{"formula": "La₄Ge₂C", "sg": "Cmce, no. 64", "xc": "DFT-r2SCAN", "cell volume [Å³]": 810.9, "number of atoms in the cell": 28}
{"formula": "Li₄BaBi₂", "sg": "R-3m, no. 166", "xc": "DFT-HSE06", "unit cell volume (hexagonal axes) [Å³]": 543.7, "number of atoms in the cell": 21}
{"formula": "calcite-type GaBO3", "sg": "R-3c", "xc": "r2SCAN+rVV10", "unit cell volume (hexagonal axes, 30 atoms) [Å³]": 255.2, "volume per atom [Å³]": 8.506}
{"formula": "Ge4S3SeTe4", "sg": "P3m1", "xc": "BEEF-vdW", "conventional cell volume [Å³]": 318.9, "number of atoms in the cell": 12}
{"formula": "MgPbSn4S6", "sg": "P2/m", "xc": "MACE-MPA-0 (machine-learned potential)", "unit-cell volume [Å³]": 293.4, "number of atoms in the cell": 12, "volume per atom [Å³]": 24.45}
{"formula": "Th₃SiN", "sg": "Cmcm, no. 63", "xc": "DFT-r2SCAN", "conventional cell volume [Å³]": 467.2, "number of formula units Z": 4}
{"formula": "NaCuMg₂F₈", "sg": "Cmmm, no. 65", "xc": "DFT-r2SCAN", "unit cell volume [Å³]": 272.6, "number of formula units Z": 2}
{"formula": "Pb3Sn2S3Se2", "sg": "R3m", "xc": "MS0", "unit cell volume (hexagonal axes, 30 atoms) [Å³]": 802.0, "volume per atom [Å³]": 26.73}
{"formula": "CaHI", "sg": "P4/nmm", "xc": "r2SCAN+rVV10", "unit cell volume (6 atoms) [Å³]": 140.9}
{"formula": "cubic perovskite SrTiO₃", "xc": "AM05", "volume of the unit cell [Å³]": 59.53, "number of formula units Z": 1}
{"formula": "YRu₂GeAs", "sg": "I4mm, no. 107", "xc": "DFT-HSE06", "unit-cell volume (Z = 2) [Å³]": 173.0, "volume per atom [Å³]": 17.30}
{"formula": "MnGe₂O₆", "sg": "P4₂/mnm, no. 136", "xc": "r2SCAN+U", "volume of the unit cell [Å³]": 167.6, "number of formula units Z": 2, "volume per atom [Å³]": 9.310}
{"formula": "Fe₃Pt", "sg": "P-4m2, no. 115", "xc": "DFT-PBEsol", "unit cell volume (4 atoms) [Å³]": 47.91}
{"formula": "HfTiSi₂", "sg": "Cmmm, no. 65", "xc": "DFT-PBE", "conventional cell volume [Å³]": 129.7, "number of formula units Z": 2, "volume per atom [Å³]": 16.22}
{"formula": "LaCoO₃", "sg": "P2₁/m, no. 11", "xc": "r2SCAN+U", "volume of the conventional unit cell [Å³]": 256.0, "number of atoms in the cell": 20}
{"formula": "Sc₃Ru₃BP₂", "sg": "P-62m, no. 189", "xc": "PET-OMat-S (machine-learned potential)", "cell volume [Å³]": 127.7, "number of atoms in the cell": 9}
{"formula": "SnS₂", "sg": "R-3m, no. 166", "xc": "DFT (LDA)", "unit cell volume (hexagonal axes) [Å³]": 198.7, "number of formula units Z": 3}
{"formula": "CuNiIn₃", "sg": "P3m1, no. 156", "xc": "DFT-r2SCAN", "unit cell volume (Z = 1) [Å³]": 91.23}
{"formula": "ZnCdGeSiO6", "sg": "R3", "xc": "DFT-PBE", "unit cell volume (hexagonal axes) [Å³]": 317.8, "number of formula units Z": 3}
{"formula": "PaCo₃", "sg": "Pm-3m, no. 221", "xc": "DFT-r2SCAN", "volume of the conventional unit cell [Å³]": 54.20, "number of formula units Z": 1}
{"formula": "Sr₃OI₃Br", "sg": "P-1, no. 2", "xc": "r2SCAN+rVV10", "conventional cell volume (Z = 2) [Å³]": 547.4, "volume per atom [Å³]": 34.21}
{"formula": "HfTaO₃N", "sg": "P2₁, no. 4", "xc": "DFT-HSE06", "cell volume V [Å³]": 133.4, "number of formula units Z": 2}
{"formula": "Pb₂H₂Cl₄", "sg": "P2₁/c, no. 14", "xc": "rVV10", "conventional cell volume [Å³]": 421.4, "number of atoms in the cell": 16}
{"formula": "LaTe₃", "sg": "P2₁/m, no. 11", "xc": "rev-vdW-DF2", "cell volume (8 atoms) [Å³]": 281.8}